Simulation summary

With r²SCAN+D3(BJ), we obtain for HfSnS₄ [C2/m, monoclinic] a volume of the conventional unit cell (12 atoms) of 273.7 Å³.

Calculations on Re3Pt12Cu [P4/mmm] with r2SCAN yield a unit-cell volume (16 atoms) of 238.4 Å³.

Calculations on AlB2-type YB2 [P6/mmm] with PBEsol yield a cell volume V of 35.46 Å³ and a number of formula units Z of 1.

Calculations on Hf₆Sb₂As [P6̄2m, hexagonal] with r²SCAN+SOC yield a cell volume (Z = 1) of 187.2 Å³.

With rev-vdW-DF2, we obtain for CdPtCl₆ [R3̄m, rhombohedral] a volume of the unit cell (hexagonal axes, 24 atoms) of 691.3 Å³.

With PBE, we obtain for ScNiBe₂ [R3̄m, rhombohedral] a volume of the unit cell (hexagonal axes) of 436.7 Å³ and a number of atoms in the cell of 36.

Calculations on Al₄PN₃ [P4̄3m, cubic] with PBE+D3(BJ) yield a unit-cell volume of 100.4 Å³ and a number of formula units Z of 1.

With r2SCAN, we obtain for Mg₂TaPt₃ [P4/mmm, tetragonal] a unit cell volume of 94.26 Å³ and a number of formula units Z of 1.

With MACE-MPA-0 (machine-learned potential), we obtain for GaAl₃O₆ [R3, rhombohedral] a unit cell volume (hexagonal axes) of 270.9 Å³ and a number of atoms in the cell of 30.

With MACE-MPA-0 (machine-learned potential), we obtain for Mn₃ReAl₂ [Amm2, orthorhombic] a cell volume V of 151.0 Å³, a number of atoms in the cell of 12 and a volume per atom of 12.58 Å³.

Calculations on ScNbGe₄ [I422, tetragonal] with PET-OMat-S (machine-learned potential) yield a unit cell volume (12 atoms) of 231.3 Å³.

With r²SCAN+rVV10, we obtain for Bi₃Sb₅Te₃Se₉ [P2₁/m, monoclinic] a volume of the conventional unit cell of 1214 Å³, a number of atoms in the cell of 40 and a volume per atom of 30.36 Å³.

With HISS, we obtain for Y₂AlSi₂ [Immm, orthorhombic] a volume of the unit cell (10 atoms) of 201.2 Å³.

With r2SCAN, we obtain for MgZn₄SSe₄ [R3m, rhombohedral] a volume of the unit cell (hexagonal axes) of 682.3 Å³ and a number of formula units Z of 3.

With HSE06, we obtain for V3(PO4)2 [P4332] a unit-cell volume of 538.2 Å³ and a number of formula units Z of 4.

Calculations on ScSbSeTe₂ [Cm, monoclinic] with PET-MAD-S 1.6+D3(BJ) (machine-learned potential) yield a unit cell volume (Z = 4) of 546.6 Å³.

Calculations on WPd2Ag [P4/mmm] with r2SCAN yield a volume of the unit cell (4 atoms) of 62.13 Å³.

With r2SCAN, we obtain for Na₃Sc₂SbS₆ [C2/m, monoclinic] a volume of the conventional unit cell (Z = 2) of 504.2 Å³.

Calculations on CdGe₂O₅ [P1̄, triclinic] with HSE06 yield a volume of the unit cell (Z = 2) of 181.1 Å³.

Calculations on YSc₃In₂N₆ [Cm, monoclinic] with MACE-MPA-0 (machine-learned potential) yield a volume of the unit cell (Z = 2) of 299.5 Å³.

Calculations on RuCu [P4/mmm, tetragonal] with PET-OMAD-S (machine-learned potential) yield a unit cell volume (Z = 1) of 25.23 Å³ and a volume per atom of 12.61 Å³.

With r2SCAN, we obtain for Pr4O4Se3 [Amm2] a unit cell volume of 454.1 Å³ and a number of atoms in the cell of 22.

Calculations on RbSnSe₂F [P2₁/m, monoclinic] with PBEsol yield a volume of the unit cell of 257.3 Å³, a number of formula units Z of 2 and a volume per atom of 25.73 Å³.

Calculations on CaCr2Se4 [P2/m] with r2SCAN yield a unit-cell volume (7 atoms) of 160.3 Å³ and a volume per atom of 22.90 Å³.